First-principles data

According to r2SCAN, the (10-13) surface of La3Al4Ge6 [P-3m1] (ending in Al over Al and LaGe2) has a direction-averaged surface stress (tensile positive) of 0.5 N/m.
According to r2SCAN, the (100) face of DyCu4Au [F-43m] (top layer half a plane of Au, then 2 Cu) has a direction-averaged surface stress (tensile positive) of 0.8 N/m.